Compound  Symmetry  Theory  Bulk modulus B0 [GPa]
NbNi12Zn3  #123  r²SCAN  202